DFT results

| Compound | Space group | measured | Method | Remark | Pugh's ratio B/G | Longitudinal acoustic velocity [km/s] | Sound velocity vT (shear mode) [km/s] | vm [km/s] | Debye temperature [K] | κL,min [W/m-K] |
|---|---|---|---|---|---|---|---|---|---|---|
| Ni2RhGa | #123 | - | DFT (r2SCAN) | metallic, and in good metals electrons carry most of the heat | 2.99 | 5.45 | 2.62 | 2.94 | 381 | 1.1 |
| Ti4SnSb2 | I-42d | - | DFT (r2SCAN) | metallic, and in good metals electrons carry most of the heat | 1.19 | 4.84 | 3.05 | 3.36 | 370 | 0.83 |
| MnNiSb2 | #164 | - | DFT (r2SCAN) | metallic, and in good metals electrons carry most of the heat | 1.92 | 4.15 | 2.30 | 2.57 | 285 | 0.68 |
| BiAlF6 | #148 | - | DFT (r2SCAN) | - | 0.88 | 3.17 | 2.13 | 2.33 | 289 | 0.72 |
| CoC8O4F4·4H2O | P-1 | - | r2SCAN+U+rVV10 | - | 1.92 | 4.72 | 2.62 | 2.92 | 413 | 1.3 |
| Mg2Ni7 | #12 | - | DFT (r2SCAN) | metallic, and in good metals electrons carry most of the heat | 2.09 | 5.89 | 3.19 | 3.56 | 461 | 1.3 |
| Ti2NiPd | #6 | - | DFT (r2SCAN) | metallic, and in good metals electrons carry most of the heat | 3.11 | 5.58 | 2.65 | 2.98 | 364 | 1.0 |
| BaMn2(PO4)2 | #148 | - | r2SCAN+U | - | 1.73 | 5.38 | 3.07 | 3.41 | 436 | 1.2 |
| YScTe3 | #11 | - | r2SCAN+rVV10 | - | 1.77 | 3.43 | 1.95 | 2.17 | 202 | 0.40 |
| C14H18CoN12O8 | #2 | - | r2SCAN+rVV10 | - | 2.70 | 3.69 | 1.84 | 2.06 | 287 | 0.90 |
| strontium diazenide | #139 | - | DFT (r2SCAN) | - | 1.98 | 5.51 | 3.03 | 3.37 | 403 | 1.0 |
| Ca3NiAl3Sn2 | P-62m | - | DFT (r2SCAN) | metallic, and in good metals electrons carry most of the heat | 1.40 | 5.37 | 3.25 | 3.59 | 380 | 0.84 |
| Sr2NiRhIn4 | Amm2 | - | DFT (r2SCAN) | metallic, and in good metals electrons carry most of the heat | 1.83 | 3.65 | 2.05 | 2.28 | 236 | 0.52 |
| NdPdTl | #189 | - | DFT (r2SCAN) | metallic, and in good metals electrons carry most of the heat | 3.13 | 3.38 | 1.60 | 1.80 | 187 | 0.45 |
| C16H12N2O2 | #2 | - | r2SCAN+rVV10 | - | 2.18 | 4.14 | 2.21 | 2.46 | 355 | 1.1 |
| Sc6SiP2Se3 | #12 | - | DFT (r2SCAN) | metallic, and in good metals electrons carry most of the heat | 1.47 | 6.43 | 3.84 | 4.25 | 467 | 1.1 |
| Ni3Cu | #194 | - | DFT (r2SCAN) | metallic, and in good metals electrons carry most of the heat | 2.48 | 5.83 | 2.99 | 3.34 | 451 | 1.3 |
| FeCo2AuN | #123 | - | DFT (r2SCAN) | metallic, and in good metals electrons carry most of the heat | 2.41 | 5.33 | 2.76 | 3.08 | 409 | 1.2 |
| Mg3Si2O5(OH)4 | P31m | Mg3Si2O5(OH)4 (serpentine): longitudinal speed of sound = 6.63 km/s, transverse speed of sound = 3.74 km/s, Debye temperature = 540 K (from elastic constants) | r2SCAN+rVV10 | - | 2.21 | 6.93 | 3.68 | 4.12 | 573 | 1.7 |
| CuCoPtS4 | #74 | - | DFT (r2SCAN) | - | 2.03 | 5.52 | 3.01 | 3.36 | 394 | 1.0 |
| YSc3P4 | #65 | - | DFT (r2SCAN) | metallic, and in good metals electrons carry most of the heat | 1.46 | 7.20 | 4.31 | 4.77 | 524 | 1.2 |
| Hf3TiC2Se2 | #156 | - | DFT (r2SCAN) | metallic, and in good metals electrons carry most of the heat | 1.39 | 5.61 | 3.40 | 3.76 | 451 | 1.1 |
| potassium neodymium tetraphosphate | #15 | - | DFT (r2SCAN) | - | 1.15 | 4.48 | 2.85 | 3.13 | 390 | 0.99 |
| gamma-zinc phosphate | - | - | DFT (r2SCAN) | - | 2.75 | 5.50 | 2.72 | 3.05 | 394 | 1.1 |
| Sr6GaN2 | #12 | - | r2SCAN+rVV10 | metallic, and in good metals electrons carry most of the heat | 1.76 | 3.87 | 2.20 | 2.45 | 229 | 0.46 |
| SrSi2O5 | #64 | - | DFT (r2SCAN) | - | 1.67 | 7.40 | 4.27 | 4.74 | 649 | 1.9 |
| Sc4Cu2AuGa | #166 | - | DFT (r2SCAN) | metallic, and in good metals electrons carry most of the heat | 2.28 | 4.88 | 2.57 | 2.87 | 326 | 0.81 |
| Ba2Sb2O2Se3 | #12 | - | r2SCAN+rVV10 | - | 1.72 | 3.58 | 2.05 | 2.28 | 230 | 0.49 |
| SnAsSe4 | C2/m | - | r2SCAN+rVV10 | metallic, and in good metals electrons carry most of the heat | 1.98 | 3.07 | 1.69 | 1.88 | 192 | 0.42 |
| Ba2PdIn3 | #8 | - | DFT (r2SCAN) | metallic, and in good metals electrons carry most of the heat | 2.45 | 2.87 | 1.48 | 1.65 | 157 | 0.33 |
| bismuth-V | - | Bi (R-3m): longitudinal speed of sound = 2.18 km/s (bulk (plate) velocity), transverse speed of sound = 1.1 km/s (polycrystal, 293 K), Debye temperature = 119 K (low-temperature value) | r2SCAN+rVV10 | metallic, and in good metals electrons carry most of the heat | 3.46 | 2.70 | 1.23 | 1.39 | 133 | 0.29 |
| AgAl11O17 | #40 | - | DFT (r2SCAN) | - | 2.46 | 8.29 | 4.25 | 4.77 | 647 | 1.9 |